{"compound": "Ca2RhPt3", "space_group": "R-3m", "method": "DFT-LDA", "unit-cell volume (hexagonal axes) [Å³]": 315.0, "number of formula units Z": 3}
{"compound": "ordered SnSe0.5Te0.5", "space_group": "Cm, No. 8", "method": "r2SCAN+rVV10", "unit-cell volume (8 atoms) [Å³]": 239.7}
{"compound": "Ba3Zn4", "space_group": "Immm, No. 71", "method": "r²SCAN", "unit-cell volume [Å³]": 462.3, "number of atoms in the cell": 14}
{"compound": "Nb3OBr7", "space_group": "P3m1, No. 156", "method": "r2SCAN+rVV10", "unit-cell volume [Å³]": 266.9, "number of formula units Z": 1}
{"compound": "RbK2Yb3S6", "space_group": "C2/m, No. 12", "method": "HSE", "unit-cell volume (Z = 2) [Å³]": 637.6, "volume per atom [Å³]": 26.57}
{"compound": "ScGe2TaS6", "space_group": "Fm-3m, No. 225", "method": "GGA-PBE", "unit-cell volume [Å³]": 916.2, "number of atoms in the cell": 40}
{"compound": "Zn4MnS5", "space_group": "P3m1, No. 156", "method": "r²SCAN", "unit-cell volume [Å³]": 399.0, "number of atoms in the cell": 20, "volume per atom [Å³]": 19.95}
{"compound": "BaNi2Si2", "space_group": "Cmcm, No. 63", "method": "r²SCAN", "unit-cell volume (20 atoms) [Å³]": 394.6, "volume per atom [Å³]": 19.73}
{"compound": "Ag3Li3Ga2", "space_group": "P-6m2", "method": "GGA-PBEsol", "unit-cell volume [Å³]": 124.5, "number of formula units Z": 1, "volume per atom [Å³]": 15.56}
{"compound": "WSi2N4", "space_group": "P63/mmc, No. 194", "method": "r2SCANh", "unit-cell volume [Å³]": 145.6, "number of formula units Z": 2}
{"compound": "In2GaP2As", "space_group": "I-4m2, No. 119", "method": "GFN1-xTB (tight binding)", "unit-cell volume (Z = 2) [Å³]": 302.3}
{"compound": "Sc2O2Te", "space_group": "P21/m, No. 11", "method": "r2SCAN+rVV10", "unit-cell volume [Å³]": 169.0, "number of atoms in the cell": 10}
{"compound": "Y2ZnIn", "space_group": "Amm2, No. 38", "method": "r²SCAN", "unit-cell volume [Å³]": 205.5, "number of atoms in the cell": 8, "volume per atom [Å³]": 25.69}
{"compound": "GeGa2Te4", "space_group": "R-3m, No. 166", "method": "r2SCAN+D3(BJ)", "unit-cell volume (hexagonal axes, Z = 3) [Å³]": 571.9}
{"compound": "Na2SrLa2ZrTi2O11", "space_group": "P4bm", "method": "r²SCAN", "unit-cell volume [Å³]": 511.1, "number of formula units Z": 2}
{"compound": "Fe2PdAl3", "space_group": "P-3m1, No. 164", "method": "EAM (force field)", "unit-cell volume (6 atoms) [Å³]": 84.51, "volume per atom [Å³]": 14.09}